Calculations on BeGe2N4Zn [I-4, tetragonal] (4.5 GPa) with GGA-PBEsol yield a softest optical mode frequency at q = 0 (negative if unstable) of 201.0 cm⁻¹, an average high-frequency dielectric constant of 5.694, a polarization-averaged long-wavelength refractive index of 2.386 and a Δn (ne − no) of 0.028.

As measured, unstrained ZnAl2O4 (Fd-3m) has a thermal conductivity of 27.3 W/(m K) (ceramic, 97.0% dense, xenon flash). Calculations on zinc aluminate spinel (-1% (001) biaxial strain) with GGA-PBEsol yield a softest optical mode frequency at q = 0 (negative if unstable) of 189.7 cm⁻¹, a directionally averaged lattice thermal conductivity κL at 300 K of 30.41 W/(m·K), a lattice contribution to the thermal conductivity normal to the c axis at 300 K of 30.36 W/(m·K), a c-axis κ_lat at 300 K of 30.52 W/(m·K) and an orientation-averaged phonon thermal conductivity at 300 K for isotopically pure material of 31.30 W/(m·K).

With GGA-PBEsol, we obtain for ordered Mg0.25Hg0.125Zn0.625Se [P3m1, trigonal] (+3% uniaxial deformation along [11-20]) a softest optical mode frequency at q = 0 (negative if unstable) of 15.74 cm⁻¹.

With MACE-MPA-0 (machine-learned potential), we obtain for CaCuSi2 [P63/mmc, hexagonal] a softest optical mode frequency at q = 0 (negative if unstable) of 63.02 cm⁻¹.

Calculations on ordered GeSe0.5Te0.5 [R3m, rhombohedral] with rVV10 yield a softest optical mode frequency at q = 0 (negative if unstable) of 44.41 cm⁻¹.

Calculations on Al3Nb2Pt [Cmmm, orthorhombic] with HISS yield a softest optical mode frequency at q = 0 (negative if unstable) of 67.91 cm⁻¹.

With HISS, we obtain for AgScZn2 [F-43m, cubic] a softest optical mode frequency at q = 0 (negative if unstable) of 118.4 cm⁻¹.

Calculations on In2Al3PAs4 [I-4m2] (+2.4% shear strain between [001] and [100]) with GGA-PBEsol yield a softest optical mode frequency at q = 0 (negative if unstable) of 46.58 cm⁻¹.

With HSE, we obtain for Ag3Te4V [P-43m, cubic] (-2% (110) biaxial strain) a softest optical mode frequency at q = 0 (negative if unstable) of 32.06 cm⁻¹.

With GGA-PBEsol, we obtain for CGe2Si5 [Pmm2] a softest optical mode frequency at q = 0 (negative if unstable) of 76.32 cm⁻¹.

Calculations on AuNa3Te2 [R-3c, rhombohedral] with WC yield a softest optical mode frequency at q = 0 (negative if unstable) of 41.36 cm⁻¹.

With HSE, we obtain for AlGaTe3 [Cc] (-2% biaxial strain in the (100) plane) a softest optical mode frequency at q = 0 (negative if unstable) of 38.03 cm⁻¹.

With GGA-PBEsol, we obtain for ordered Ga0.6Al0.4As [Imm2, orthorhombic] a softest optical mode frequency at q = 0 (negative if unstable) of 63.52 cm⁻¹, a directionally averaged lattice thermal conductivity κL at 300 K of 28.23 W/(m·K) and an orientation-averaged phonon thermal conductivity at 300 K for isotopically pure material of 28.52 W/(m·K).

Calculations on Al3AsN2 [P3m1, trigonal] with GGA-PBEsol yield a softest optical mode frequency at q = 0 (negative if unstable) of 85.51 cm⁻¹.

With LDA, we obtain for Pb2GeSn [R-3m] a softest optical mode frequency at q = 0 (negative if unstable) of 23.50 cm⁻¹.

Calculations on CdGa4P4Se [R3m] (+0.5% uniaxial strain along [0001]) with r²SCAN yield a softest optical mode frequency at q = 0 (negative if unstable) of 37.76 cm⁻¹, an average high-frequency dielectric constant of 9.051 and a polarization-averaged long-wavelength refractive index of 3.009.

Calculations on Cu2Sn2Sr [C2/m, monoclinic] with GGA-PBEsol yield a softest optical mode frequency at q = 0 (negative if unstable) of 93.80 cm⁻¹.

Calculations on MgPb2S3 [P-3m1, trigonal] with PET-OMat-S (machine-learned potential) yield a softest optical mode frequency at q = 0 (negative if unstable) of 51.67 cm⁻¹, a directionally averaged lattice thermal conductivity κL at 300 K of 1.296 W/(m·K), a lattice contribution to the thermal conductivity normal to the c axis at 300 K of 1.208 W/(m·K), a c-axis κ_lat at 300 K of 1.472 W/(m·K) and an orientation-averaged phonon thermal conductivity at 300 K for isotopically pure material of 1.298 W/(m·K).

Calculations on Ge2Pb7C [R3m] with r²SCAN yield a softest optical mode frequency at q = 0 (negative if unstable) of 14.26 cm⁻¹.

With HSE, we obtain for NiAu3 [P4/mmm] (-1.5% biaxial strain in the (001) plane) a softest optical mode frequency at q = 0 (negative if unstable) of 72.11 cm⁻¹.

With r²SCAN, we obtain for Hg3ZnSe4 [R3m] (+2% biaxial strain in the (11-20) plane) a softest optical mode frequency at q = 0 (negative if unstable) of 19.41 cm⁻¹.

Calculations on MgSnTe2 [R-3m, rhombohedral] (2 GPa) with GGA-PBEsol yield a softest optical mode frequency at q = 0 (negative if unstable) of 54.17 cm⁻¹.

Calculations on AgO2F6 [P-1] (at 1 GPa) with rVV10 yield a softest optical mode frequency at q = 0 (negative if unstable) of 86.23 cm⁻¹.

With r²SCAN, we obtain for Bi2S2Te [I4/mmm] a softest optical mode frequency at q = 0 (negative if unstable) of -64.14 cm⁻¹.